Simulation summary

HSE06 run on Cd3C2Se2I4 (Pm) finished: volume of the conventional unit cell = 470.7 Å³, number of atoms in the cell = 11
PET-OMAD-S (machine-learned potential) run on hexagonal BaGaAu₄ (P6/mmm) finished: unit cell volume = 135.9 Å³, number of atoms in the cell = 6
CHGNet 0.3.0 (machine-learned potential) run on CdTe finished: volume of the conventional unit cell (Z = 4) = 292.0 Å³
PBEsol run on rhombohedral Hf₂Mo₃Fe (R-3m) finished: unit cell volume (hexagonal axes) = 297.2 Å³, number of formula units Z = 3
PET-MAD-S 1.6+D3(BJ) (machine-learned potential) run on skippenite (Bi₂Se₂Te) (R-3m) finished: cell volume V (hexagonal axes, 15 atoms) = 460.5 Å³
PET-MAD-S 1.6+D3(BJ) (machine-learned potential) run on tetragonal In₂AlGaSb₄ (P-42m) finished: volume of the conventional unit cell = 251.9 Å³, number of formula units Z = 1
SevenNet-l3i5 (machine-learned potential) run on monoclinic Ca₄Bi₃SbO₁₄ (C2/m) finished: unit-cell volume = 631.9 Å³, number of atoms in the cell = 44, volume per atom = 14.36 Å³
r2SCAN+rVV10 run on SmBi3 (Pm-3m) finished: unit cell volume (4 atoms) = 120.0 Å³
rVV10 run on orthorhombic Ba₅(BO₃)₃F (Pnma) finished: cell volume (72 atoms) = 1180 Å³, volume per atom = 16.39 Å³
r2SCAN run on orthorhombic Co₄Pd₃Ni (Immm) finished: conventional cell volume = 200.5 Å³, number of atoms in the cell = 16, volume per atom = 12.53 Å³
r2SCAN run on tetragonal Re₂TcSi₂ (I4/mmm) finished: volume of the conventional unit cell (10 atoms) = 131.7 Å³, volume per atom = 13.17 Å³
r2SCAN run on cubic Sr₅Ca₂₄ (I-43m) finished: unit cell volume (Z = 2) = 2662 Å³
r2SCAN run on tetragonal CsFe₂P₂ (I4/mmm) finished: unit cell volume (10 atoms) = 204.1 Å³
MACE-MPA-0 (machine-learned potential) run on tetragonal Mo₂CuRh (I4/mmm) finished: cell volume V = 115.3 Å³, number of formula units Z = 2
PET-OMat-S (machine-learned potential) run on orthorhombic ZrNb₃MoN₅ (Imm2) finished: volume of the unit cell = 222.2 Å³, number of atoms in the cell = 20, volume per atom = 11.11 Å³
MACE-MPA-0 (machine-learned potential) run on orthorhombic HfPd₈Al₂ (Immm) finished: cell volume V = 348.9 Å³, number of formula units Z = 2, volume per atom = 15.86 Å³
PBEsol run on triclinic ordered TaAs₁.₂₅P₀.₇₅ (P1) finished: volume of the unit cell (12 atoms) = 202.4 Å³, volume per atom = 16.86 Å³
PET-OMat-S (machine-learned potential) run on monoclinic ordered Ge₁.₅Si₁.₅N₄ (Pm) finished: cell volume = 162.8 Å³, number of atoms in the cell = 14
r2SCAN+SOC run on tetragonal Sc₅Ag₄Tl (P4/mmm) finished: unit cell volume = 204.8 Å³, number of atoms in the cell = 10
PBE+D3(BJ) run on monoclinic ordered Sc₂Se₁.₅Te₁.₅ (P2/m) finished: unit cell volume (10 atoms) = 258.0 Å³, volume per atom = 25.80 Å³
PBEsol run on monoclinic PbBi₂O₄ (C2/m) finished: unit cell volume = 253.8 Å³, number of formula units Z = 2
PBEsol run on ScTlF6 (R-3) finished: conventional cell volume (hexagonal axes) = 379.4 Å³, number of formula units Z = 3, volume per atom = 15.81 Å³
PET-OMat-S (machine-learned potential) run on tetragonal Hg₂BC₂ (I4/mmm) finished: unit-cell volume = 143.7 Å³, number of formula units Z = 2
r2SCAN+rVV10 run on tetragonal TlI (I4/mmm) finished: volume of the conventional unit cell = 549.0 Å³, number of atoms in the cell = 8